Simulation summary

r²SCAN run on Ca5P8 (C2/m), (131) surface, ending in P over P and Ca5P4 finished: unoccupied surface-state position below the conduction band edge = 0.34 eV, direction-averaged surface stress (tensile positive) = 0.6 N/m
r2SCAN+rVV10 run on CaAl2Si2-type BaMg2As2(0001) (P-3m1, No. 164), outermost layer a half layer of Ba, subsurface As (remark: The ionisation energy lies outside the usual range, so it may be wrong) finished: unoccupied surface-state position below the conduction band edge = 0.71 eV, direction-averaged surface stress (tensile positive) = 0.0 N/m
r²SCAN run on orthorhombic LaInO3 (Pnma), (001) surface, ending in O over 2 O and La finished: unoccupied surface-state position below the conduction band edge = 0.95 eV, direction-averaged surface stress (tensile positive) = 3.3 N/m
r²SCAN run on tetragonal scheelite BiVO4(112), outermost layer O, subsurface O finished: unoccupied surface-state position below the conduction band edge = 0.14 eV, direction-averaged surface stress (tensile positive) = 0.1 N/m